Simulation summary

With HSE06 + spin-orbit coupling, we obtain for electrons in La3BiO7 (Cmcm) a Seebeck coefficient at 300 K (doping 1e+18 per cm³) of -454 μV/K, a Seebeck coefficient at 300 K (doping 1e+19 per cm³) of -260 μV/K, a Seebeck coefficient at 300 K (doping 1e+20 per cm³) of -98 μV/K and a Seebeck coefficient at 300 K (doping 1e+21 per cm³) of -27 μV/K.
With HSE06 + spin-orbit coupling, we obtain for electrons in Rb2PdC2 (P-3m1) a Seebeck coefficient at 300 K (doping 1e+18 per cm³) of -511 μV/K, a Seebeck coefficient at 300 K (doping 1e+19 per cm³) of -315 μV/K, a Seebeck coefficient at 300 K (doping 1e+20 per cm³) of -138 μV/K and a Seebeck coefficient at 300 K (doping 1e+21 per cm³) of -37 μV/K.
Calculations on holes in hexagonal NaBeSb (No. 194) with HSE06 + spin-orbit coupling yield a Seebeck coefficient at 300 K (doping 1e+18 per cm³) of 414 μV/K, a Seebeck coefficient at 300 K (doping 1e+19 per cm³) of 223 μV/K, a Seebeck coefficient at 300 K (doping 1e+20 per cm³) of 82 μV/K and a Seebeck coefficient at 300 K (doping 1e+21 per cm³) of 27 μV/K.
With r2SCAN + spin-orbit coupling, we obtain for holes in LiNbWO6 (P-421m) a Seebeck coefficient at 300 K (doping 1e+18 per cm³) of 622 μV/K, a Seebeck coefficient at 300 K (doping 1e+19 per cm³) of 424 μV/K, a Seebeck coefficient at 300 K (doping 1e+20 per cm³) of 232 μV/K and a Seebeck coefficient at 300 K (doping 1e+21 per cm³) of 67 μV/K.
With r2SCAN + spin-orbit coupling, we obtain for conduction electrons in monoclinic KSbP2S6 (No. 4) a Seebeck coefficient at 300 K (doping 1e+18 per cm³) of -648 μV/K, a Seebeck coefficient at 300 K (doping 1e+19 per cm³) of -450 μV/K, a Seebeck coefficient at 300 K (doping 1e+20 per cm³) of -255 μV/K and a Seebeck coefficient at 300 K (doping 1e+21 per cm³) of -82 μV/K.